DFT results

When TiMoHfC (P6$_3$mc) is calculated with MACE-MPA-0 (machine-learned potential), the volume of the unit cell is 118.9 Å³ and the number of formula units Z is 2.
When Pt$_5$Cu$_3$ (R$\bar{3}$m) is calculated with r2SCAN, the unit cell volume (hexagonal axes, 24 atoms) is 338.6 Å³.
We ran r2SCAN on TlNbO$_4$ (C2/c) and found that its volume of the conventional unit cell (24 atoms) is 298.6 Å³.
We ran PBE on K4P3Br3 (Cm) and found that its unit-cell volume (Z = 2) is 848.5 Å³.
When YAuZn2Ge (I4mm) is calculated with r2SCAN, the conventional cell volume (Z = 2) is 187.0 Å³.
When ZnGa2Se2S2 (C2) is calculated with r2SCAN+D4, the unit cell volume (Z = 2) is 308.5 Å³.
We ran r2SCAN+rVV10 on HfZr$_4$N$_4$ (C2/m) and found that its unit cell volume is 238.5 Å³, its number of atoms in the cell is 18 and its volume per atom is 13.25 Å³.
We ran PET-OMAD-S (machine-learned potential) on WNbSiGe (Pmm2) and found that its unit-cell volume is 125.8 Å³ and its number of atoms in the cell is 8.
When VFeC (P3m1) is calculated with SevenNet-0 (machine-learned potential), the unit-cell volume (Z = 1) is 31.03 Å³.
We ran r2SCANh on SnWO$_4$ (P2$_1$3) and found that its unit cell volume (24 atoms) is 399.4 Å³.
When β-FeSe (P4/nmm) is calculated with MS2, the conventional cell volume is 86.16 Å³ and the number of formula units Z is 2.
When double perovskite Sr$_2$AlTaO$_6$ is calculated with HSE06, the unit cell volume is 470.8 Å³, the number of atoms in the cell is 40 and the volume per atom is 11.77 Å³.
We ran r2SCAN on CrPd$_4$ (I4/m) and found that its unit cell volume is 147.6 Å³ and its number of formula units Z is 2.
When Hf$_4$C$_3$N (R$\bar{3}$m) is calculated with PBE, the conventional cell volume (hexagonal axes, 24 atoms) is 299.1 Å³ and the volume per atom is 12.46 Å³.
When CoAuSn$_6$ (R$\bar{3}$) is calculated with PBEsol, the conventional cell volume (hexagonal axes) is 563.1 Å³ and the number of formula units Z is 3.
We ran GAM on CdHgTe2 (R3m) and found that its volume of the unit cell (hexagonal axes, 24 atoms) is 937.0 Å³.
When LiCaUF₈ (No. 82) is calculated with r2SCAN, the unit cell volume (22 atoms) is 298.1 Å³.
We ran r2SCAN+rVV10 on Au$_2$VSb (Pmma) and found that its unit cell volume is 1523 Å³, its number of atoms in the cell is 80 and its volume per atom is 19.04 Å³.
We ran r2SCAN+rVV10 on LiYZr$_2$N$_4$ (R$\bar{3}$m) and found that its conventional cell volume (hexagonal axes, Z = 3) is 298.1 Å³.
We ran r2SCAN on Ba$_3$Ga$_3$N$_5$ (P$\bar{1}$) and found that its unit cell volume is 373.3 Å³ and its number of formula units Z is 2.
We ran PBEsol on CaYAuSn (F$\bar{4}$3m) and found that its cell volume (Z = 4) is 391.4 Å³.
When GaTeCl (P1) is calculated with r2SCAN+D4, the volume of the conventional unit cell is 356.4 Å³, the number of atoms in the cell is 12 and the volume per atom is 29.70 Å³.
We ran PBEsol on ScHf$_2$Fe$_9$ (R$\bar{3}$m) and found that its volume of the conventional unit cell (hexagonal axes, Z = 3) is 464.4 Å³.
When GaSiO$_3$ (P$\bar{3}$1m) is calculated with HSE06, the unit cell volume (Z = 2) is 114.5 Å³.